r2SCAN + spin-orbit coupling predicts that electron carriers in langasite-type Ba3Ga2Ge4O14 has a Seebeck coefficient at 300 K (doping 1e+18 per cm³) of -368 μV/K, a Seebeck coefficient at 300 K (doping 1e+19 per cm³) of -181 μV/K and a Seebeck coefficient at 300 K (doping 1e+20 per cm³) of -53 μV/K. r²SCAN gives the copper scandium aluminum oxide Cu2ScAlO4 [C2/c, #15] a calculated band gap of 2.43 eV.